Simulation summary

At the PBEsol+D3(BJ) level, monoclinic CdZnO4 (P21/c, no. 14) shows a V/N of 10.7 Å³ per atom. According to r²SCAN and r²SCAN+rVV10, triclinic C6H8AgIN2 (P-1, no. 2) has a highest polar LO phonon frequency of 3502 cm-1. At the DFT (r2SCAN) level, Cu8Ge2As (Immm) shows an absolute value of the nuclear quadrupole coupling constant of arsenic of 62.8 MHz and a frequency of the uppermost As NQR line of 32.4 MHz. At the DFT-PBEsol level, rhombohedral MgPb3S2Se2 (R3m, no. 160) shows a lowest optical phonon frequency at Γ (imaginary shown as negative) of 40.25 cm-1, an average κ_L at 300 K of 0.949 W/(m K), a 300 K lattice thermal conductivity (LTC) transverse to the c axis of 0.936 W/(m K), a c-axis lattice thermal conductivity at 300 K of 0.975 W/(m K) and a directionally averaged lattice thermal conductivity at 300 K without isotope scattering of 0.950 W/(m K). At the DFT (r2SCAN) level, Cs4RbU3O12 (Im-3m) shows an average Cs Bader charge of 0.86 e, an average Rb Bader charge of 0.87 e, an average U Bader charge of 2.98 e and an average O Bader charge of -1.10 e. According to DFT (r2SCAN), orthorhombic AlPtGd (Pnma, no. 62) has a V/N of 20.0 Å³ per atom. According to DFT (r2SCAN), Na2MnSn2S6 (C2/m) has a V/N of 22.1 Å³ per atom. At the DFT (r2SCAN) level, hexagonal AlYGe (P-6m2, no. 187) shows an unscreened free-electron (Drude) plasma energy of 2.31 eV, an energy of the lowest-lying plasmon of 15.28 eV, a plasmonic figure of merit −ε′/ε″ at 633 nm of 0.07, a solar absorptance of an opaque sample of 43 %, a daylight transmittance of a 10 nm film of 22 % and a width of the hyperbolic frequency range of 0.00 eV. According to r²SCAN+U, scaled to measurement, rhombohedral calcium magnesium oxide (R-3m, no. 166) has a photoluminescence (PL) emission energy of divalent manganese from r2SCAN with a Hubbard U correction of 1.71 eV. At the r²SCAN with HSE06 band edges level, La-site Mg (Mg_La) in monoclinic Al2La4O9 (P21/c, no. 14) (at (0.47, 0.58, 0.19) on a 4e lattice site) shows a ZPL energy for electron capture by the 0 charge state of 4.35 eV, a reorganisation energy λ for electron capture by a centre of charge 0 of 1.51 eV, a mean energy of the phonons coupled to electron capture by a center of charge 0 of 51 meV, a lower limit of the Huang-Rhys parameter for electron capture at q = 0 of 29.5, a classical electron capture barrier for charge state 0 of 1.35 eV and a luminescence peak if a centre of charge 0 captures an electron radiatively of 2.85 eV. According to DFT (r2SCAN), tetragonal ZnV4 (I4/mmm, no. 139) has an average V Bader charge of 0.20 e and an average Zn Bader charge of -0.79 e. At the r²SCAN+rVV10 level, tetragonal VTlK2Se4 (I-42m, no. 121) shows a calculated smallest valence-to-conduction band separation at the same k-point of 1.45 eV and a calculated band gap including spin-orbit coupling of 1.40 eV. At the DFT (r2SCAN) level, cubic silver tetracyanoborate (P-43m, no. 215) shows a conduction-band effective mass of 4.30 m_0. According to DFT (r2SCAN), tetragonal Ga2Y5B8 (P4/mbm, no. 127) has an orbital-resolved DOS at E_F for Y 4d (eV⁻¹ per Y atom) of 0.62, an orbital-resolved DOS at E_F for Ga 4s (eV⁻¹ per Ga atom) of 0.020, an orbital-resolved DOS at E_F for Ga 4p (eV⁻¹ per Ga atom) of 0.68 and an orbital-resolved DOS at E_F for B 2p (eV⁻¹ per B atom) of 0.17. At the DFT (r2SCAN) level, monoclinic Cs4HCl2Br (P2/m, no. 10) shows a lattice constant a of 8.566 Å, a b lattice parameter of 4.949 Å, a lattice parameter c of 8.582 Å, a density ρ of 3.308 g/cm3, a mean nearest-neighbor separation of 3.460 Å and a conventional unit cell angle β of 109.4 degrees. At the DFT (r2SCAN) level, Mg2Rh3Ge2 (R3m) shows an average Bader volume per Mg atom of 5.4 Å³, an average Bader volume per Rh atom of 20.3 Å³ and an average Bader volume per Ge atom of 18.1 Å³.